Simulation summary

monoclinic CaNb<sub>4</sub>O<sub>8</sub> (Cm) was studied in r²SCAN, where its volume of the conventional unit cell equals 960.2 Å³ and its number of formula units Z equals 6.

wurtzite-derived Zn<sub>2</sub>PN<sub>3</sub> was studied in B3LYP, where its volume of the conventional unit cell equals 258.2 Å³ and its number of formula units Z equals 4.

Within PBE+D3(BJ), rhombohedral SnGeCSe (R3m) is found to have a volume of the conventional unit cell (hexagonal axes, Z = 3) of 267.7 Å³.

Within LDA, rhombohedral BaPdNiSi (R3m) is found to have a volume of the conventional unit cell (hexagonal axes, 12 atoms) of 241.8 Å³.

cubic CsSbP<sub>2</sub> (Fd-3m) was studied in SevenNet-l3i5 (machine-learned potential), where its volume of the conventional unit cell (Z = 8) equals 1373 Å³.

rhombohedral Ca<sub>3</sub>Au<sub>4</sub> (R-3) was studied in r²SCAN+rVV10, where its volume of the conventional unit cell (hexagonal axes, 42 atoms) equals 953.4 Å³ and its volume per atom equals 22.70 Å³.

cubic UGe<sub>3</sub> (Pm-3m) was studied in rVV10, where its volume of the conventional unit cell equals 77.03 Å³ and its number of formula units Z equals 1.

rhombohedral Hf<sub>3</sub>Si<sub>3</sub>N<sub>8</sub> (R3) was studied in PBE, where its volume of the conventional unit cell (hexagonal axes) equals 497.5 Å³ and its number of formula units Z equals 3.

mullite-type Bi<sub>2</sub>Fe<sub>4</sub>O<sub>9</sub> was studied in rev-vdW-DF2, where its volume of the conventional unit cell (Z = 2) equals 404.4 Å³ and its volume per atom equals 13.48 Å³.

PbGeSi4 (P3m1) was studied in HSE06, where its volume of the conventional unit cell equals 279.8 Å³ and its number of formula units Z equals 2.

Within r²SCAN+rVV10, orthorhombic NbRhTe<sub>5</sub> (Cmcm) is found to have a volume of the conventional unit cell (Z = 4) of 759.9 Å³ and a volume per atom of 27.14 Å³.

orthorhombic AuPd<sub>2</sub> (Immm) was studied in PBEsol, where its volume of the conventional unit cell equals 91.93 Å³ and its number of atoms in the cell equals 6.

tetragonal Y<sub>2</sub>NBi (P4/nmm) was studied in PBEsol, where its volume of the conventional unit cell equals 181.4 Å³ and its number of atoms in the cell equals 8.

Fe2Co3Ge (P-3m1) was studied in r²SCAN, where its volume of the conventional unit cell (Z = 1) equals 69.60 Å³.

trigonal Zn<sub>2</sub>AuScO<sub>4</sub> (P-3m1) was studied in r²SCAN, where its volume of the conventional unit cell (Z = 1) equals 102.2 Å³ and its volume per atom equals 12.78 Å³.

Within PBEsol, trigonal Ga<sub>4</sub>AlBN<sub>6</sub> (P3m1) is found to have a volume of the conventional unit cell of 124.0 Å³, a number of atoms in the cell of 12 and a volume per atom of 10.33 Å³.

Within r²SCAN, CoGeTe (Pbca) is found to have a volume of the conventional unit cell (Z = 8) of 426.0 Å³ and a volume per atom of 17.75 Å³.

Within HSE06, monoclinic Ge<sub>2</sub>C<sub>3</sub> (C2/m) is found to have a volume of the conventional unit cell of 214.3 Å³ and a number of atoms in the cell of 20.

hexagonal Cs<sub>3</sub>AgO (P6<sub>3</sub>/mmc) was studied in r²SCAN, where its volume of the conventional unit cell (10 atoms) equals 407.8 Å³.

Within HISS, cubic Ni<sub>4</sub>Al<sub>3</sub>In<sub>5</sub> (P-43m) is found to have a volume of the conventional unit cell of 211.3 Å³ and a number of formula units Z of 1.

In2BiO5 (C2/c) was studied in MACE-MPA-0 (machine-learned potential), where its volume of the conventional unit cell equals 468.8 Å³ and its number of atoms in the cell equals 32.

Within PET-OMat-S (machine-learned potential), monoclinic Ca<sub>2</sub>La<sub>2</sub>Pd<sub>2</sub>CuAg (Cm) is found to have a volume of the conventional unit cell of 410.4 Å³ and a number of atoms in the cell of 16.

orthorhombic YSi<sub>3</sub> (Cmcm) was studied in HISS, where its volume of the conventional unit cell equals 299.2 Å³ and its number of formula units Z equals 4.

Within r²SCAN, NaCaRh4 (F-43m) is found to have a volume of the conventional unit cell (24 atoms) of 411.1 Å³.

Within PET-OMat-S (machine-learned potential), tetragonal YScAgCu (P4mm) is found to have a volume of the conventional unit cell of 82.23 Å³ and a number of formula units Z of 1.

Within r²SCAN, tetragonal HfTiN<sub>2</sub> (P4/mmm) is found to have a volume of the conventional unit cell of 42.56 Å³ and a number of formula units Z of 1.

BaSrTa2N2O4 (I4mm) was studied in PBEsol, where its volume of the conventional unit cell equals 271.6 Å³ and its number of formula units Z equals 2.

monoclinic In<sub>2</sub>GaAlSb<sub>4</sub> (Cm) was studied in PBEsol, where its volume of the conventional unit cell (16 atoms) equals 507.1 Å³.

Within PBEsol, tetragonal SrAu<sub>3</sub>Ge (P4/nmm) is found to have a volume of the conventional unit cell of 215.1 Å³ and a number of formula units Z of 2.

Within PET-MAD-S 1.6 (machine-learned potential), monoclinic ordered Ge<sub>0.25</sub>Si<sub>0.75</sub> (Cm) is found to have a volume of the conventional unit cell of 332.1 Å³ and a number of atoms in the cell of 16.

Hg9O6Br2 (P-1) was studied in r²SCAN+D4, where its volume of the conventional unit cell equals 341.7 Å³ and its number of atoms in the cell equals 17.

SrAu2GaSn (Imm2) was studied in HSE03, where its volume of the conventional unit cell equals 233.8 Å³ and its number of formula units Z equals 2.